Calculated properties

Rb₂TaMnF₆ in #225; PBEsol+U; unit cell volume (Z = 4): 629.6 Å³
Hg2ZnS3 in P3m1; LDA; conventional cell volume (Z = 1): 134.9 Å³; volume per atom: 22.48 Å³